Calculated properties

| Compound | Symmetry | Functional | Result |
|---|---|---|---|
| NiCuSi | P63/mmc, no. 194 | DFT-r2SCAN | unscreened plasma energy of the conduction electrons 6.75 eV; lowest bare plasma energy over all polarisations 5.95 eV; position of the lowest plasmon resonance 19.02 eV; total solar absorptance of an opaque surface 39 %; fraction of daylight transmitted by a 10-nm-thick film 26 %; width of the photon-energy range with hyperbolic dispersion 0.00 eV |
| La4Zn3Bi8 | I-42m, no. 121 | r²SCAN+rVV10 | unscreened plasma energy of the conduction electrons 4.42 eV; lowest bare plasma energy over all polarisations 1.18 eV; position of the lowest plasmon resonance 12.36 eV; total solar absorptance of an opaque surface 46 %; fraction of daylight transmitted by a 10-nm-thick film 21 %; width of the photon-energy range with hyperbolic dispersion 0.51 eV |
| SrCaPt2Ga2 | P-3m1 | DFT-r2SCAN | unscreened plasma energy of the conduction electrons 5.56 eV; lowest bare plasma energy over all polarisations 3.16 eV; position of the lowest plasmon resonance 11.66 eV; plasmonic figure of merit −ε′/ε″ at 633 nm 0.74; total solar absorptance of an opaque surface 36 %; fraction of daylight transmitted by a 10-nm-thick film 43 % |
| TiMo2B2 | P4/mbm, no. 127 | DFT-r2SCAN | unscreened plasma energy of the conduction electrons 2.99 eV; lowest bare plasma energy over all polarisations 2.82 eV; position of the lowest plasmon resonance 23.31 eV; total solar absorptance of an opaque surface 42 %; fraction of daylight transmitted by a 10-nm-thick film 17 %; width of the photon-energy range with hyperbolic dispersion 0.00 eV |
| MgZn6Ga6 | Immm, no. 71 | DFT-r2SCAN | unscreened plasma energy of the conduction electrons 6.71 eV; lowest bare plasma energy over all polarisations 5.91 eV; position of the lowest plasmon resonance 13.25 eV; plasmonic figure of merit −ε′/ε″ at 633 nm 1.5; total solar absorptance of an opaque surface 14 %; fraction of daylight transmitted by a 10-nm-thick film 9 % |
| Mg4Pd2Au3 | C2/m, no. 12 | DFT-r2SCAN | unscreened plasma energy of the conduction electrons 6.49 eV; lowest bare plasma energy over all polarisations 6.00 eV; plasmonic figure of merit −ε′/ε″ at 633 nm 1.9; total solar absorptance of an opaque surface 24 %; fraction of daylight transmitted by a 10-nm-thick film 44 %; width of the photon-energy range with hyperbolic dispersion 0.00 eV |
| Mg2Zn5 | Ibam, no. 72 | DFT-r2SCAN | unscreened plasma energy of the conduction electrons 6.67 eV; lowest bare plasma energy over all polarisations 6.47 eV; position of the lowest plasmon resonance 11.85 eV; plasmonic figure of merit −ε′/ε″ at 633 nm 0.80; total solar absorptance of an opaque surface 20 %; fraction of daylight transmitted by a 10-nm-thick film 11 % |
| Hf2TaAu | P4/mmm, no. 123 | DFT-r2SCAN | unscreened plasma energy of the conduction electrons 4.88 eV; lowest bare plasma energy over all polarisations 3.56 eV; position of the lowest plasmon resonance 17.97 eV; plasmonic figure of merit −ε′/ε″ at 633 nm 0.20; total solar absorptance of an opaque surface 39 %; fraction of daylight transmitted by a 10-nm-thick film 26 % |
| Y3Pt3InSn2 | Amm2, no. 38 | DFT-r2SCAN | unscreened plasma energy of the conduction electrons 3.66 eV; lowest bare plasma energy over all polarisations 2.41 eV; position of the lowest plasmon resonance 13.95 eV; total solar absorptance of an opaque surface 49 %; fraction of daylight transmitted by a 10-nm-thick film 25 %; width of the photon-energy range with hyperbolic dispersion 0.25 eV |
| CoNi4Cu | P4/mmm, no. 123 | DFT-r2SCAN | unscreened plasma energy of the conduction electrons 6.54 eV; lowest bare plasma energy over all polarisations 6.31 eV; plasmonic figure of merit −ε′/ε″ at 633 nm 0.57; total solar absorptance of an opaque surface 28 %; fraction of daylight transmitted by a 10-nm-thick film 21 %; width of the photon-energy range with hyperbolic dispersion 0.00 eV |
| Zr6NiS2 | P-62m, no. 189 | DFT-r2SCAN | unscreened plasma energy of the conduction electrons 3.02 eV; lowest bare plasma energy over all polarisations 1.54 eV; position of the lowest plasmon resonance 12.53 eV; plasmonic figure of merit −ε′/ε″ at 633 nm 0.03; total solar absorptance of an opaque surface 40 %; fraction of daylight transmitted by a 10-nm-thick film 21 % |
| ThPd | Pnma | DFT-r2SCAN | unscreened plasma energy of the conduction electrons 3.57 eV; lowest bare plasma energy over all polarisations 3.24 eV; position of the lowest plasmon resonance 12.50 eV; plasmonic figure of merit −ε′/ε″ at 633 nm 0.46; total solar absorptance of an opaque surface 38 %; fraction of daylight transmitted by a 10-nm-thick film 28 % |
| LaGa3 | P63/mmc, no. 194 | DFT-r2SCAN | unscreened plasma energy of the conduction electrons 3.95 eV; lowest bare plasma energy over all polarisations 2.89 eV; position of the lowest plasmon resonance 13.21 eV; plasmonic figure of merit −ε′/ε″ at 633 nm 0.46; total solar absorptance of an opaque surface 36 %; fraction of daylight transmitted by a 10-nm-thick film 20 % |
| Ba2Au3GaSn4 | P-4m2 | DFT-r2SCAN | unscreened plasma energy of the conduction electrons 4.25 eV; lowest bare plasma energy over all polarisations 2.56 eV; position of the lowest plasmon resonance 11.31 eV; plasmonic figure of merit −ε′/ε″ at 633 nm 0.08; total solar absorptance of an opaque surface 40 %; fraction of daylight transmitted by a 10-nm-thick film 28 % |
| SrIrGe2 | Cmcm, no. 63 | DFT-r2SCAN | unscreened plasma energy of the conduction electrons 4.35 eV; lowest bare plasma energy over all polarisations 3.20 eV; position of the lowest plasmon resonance 15.17 eV; plasmonic figure of merit −ε′/ε″ at 633 nm 0.01; total solar absorptance of an opaque surface 49 %; fraction of daylight transmitted by a 10-nm-thick film 40 % |
| Zr5NbRu4 | P4/mmm, no. 123 | DFT-r2SCAN | unscreened plasma energy of the conduction electrons 4.37 eV; lowest bare plasma energy over all polarisations 3.32 eV; position of the lowest plasmon resonance 11.44 eV; total solar absorptance of an opaque surface 41 %; fraction of daylight transmitted by a 10-nm-thick film 21 %; width of the photon-energy range with hyperbolic dispersion 0.00 eV |
| Zr4MoIn3 | P4/mmm, no. 123 | DFT-r2SCAN | unscreened plasma energy of the conduction electrons 3.06 eV; lowest bare plasma energy over all polarisations 1.29 eV; position of the lowest plasmon resonance 13.97 eV; total solar absorptance of an opaque surface 44 %; fraction of daylight transmitted by a 10-nm-thick film 20 %; width of the photon-energy range with hyperbolic dispersion 0.00 eV |
| CaCuSi2 | Cmcm, no. 63 | DFT-r2SCAN | unscreened plasma energy of the conduction electrons 4.96 eV; lowest bare plasma energy over all polarisations 1.88 eV; position of the lowest plasmon resonance 15.56 eV; total solar absorptance of an opaque surface 47 %; fraction of daylight transmitted by a 10-nm-thick film 31 %; width of the photon-energy range with hyperbolic dispersion 0.27 eV |
| ZrMoAl | Amm2, no. 38 | DFT-r2SCAN | unscreened plasma energy of the conduction electrons 2.35 eV; lowest bare plasma energy over all polarisations 2.18 eV; position of the lowest plasmon resonance 18.36 eV; plasmonic figure of merit −ε′/ε″ at 633 nm 0.14; total solar absorptance of an opaque surface 38 %; fraction of daylight transmitted by a 10-nm-thick film 19 % |
| Hf4GaC2S | P-6m2, no. 187 | DFT-r2SCAN | unscreened plasma energy of the conduction electrons 3.42 eV; lowest bare plasma energy over all polarisations 2.20 eV; position of the lowest plasmon resonance 20.40 eV; total solar absorptance of an opaque surface 48 %; fraction of daylight transmitted by a 10-nm-thick film 32 %; width of the photon-energy range with hyperbolic dispersion 0.00 eV |
| SrZn2Ga2 | I4/mmm, no. 139 | DFT-r2SCAN | unscreened plasma energy of the conduction electrons 6.62 eV; lowest bare plasma energy over all polarisations 5.73 eV; position of the lowest plasmon resonance 12.09 eV; plasmonic figure of merit −ε′/ε″ at 633 nm 1.2; total solar absorptance of an opaque surface 33 %; fraction of daylight transmitted by a 10-nm-thick film 35 % |
| Y4C2BiSb | P-6m2, no. 187 | DFT-r2SCAN | unscreened plasma energy of the conduction electrons 4.21 eV; lowest bare plasma energy over all polarisations 0.66 eV; position of the lowest plasmon resonance 15.48 eV; total solar absorptance of an opaque surface 47 %; width of the photon-energy range with hyperbolic dispersion 0.17 eV |
| Rh2CuZn | P4/mmm, no. 123 | DFT-r2SCAN | unscreened plasma energy of the conduction electrons 6.09 eV; lowest bare plasma energy over all polarisations 5.99 eV; position of the lowest plasmon resonance 19.10 eV; plasmonic figure of merit −ε′/ε″ at 633 nm 0.39; total solar absorptance of an opaque surface 32 %; fraction of daylight transmitted by a 10-nm-thick film 27 % |
| La2AgGa2 | C2/m, no. 12 | DFT-r2SCAN | unscreened plasma energy of the conduction electrons 2.27 eV; lowest bare plasma energy over all polarisations 1.88 eV; position of the lowest plasmon resonance 12.16 eV; plasmonic figure of merit −ε′/ε″ at 633 nm 0.05; total solar absorptance of an opaque surface 44 %; fraction of daylight transmitted by a 10-nm-thick film 26 % |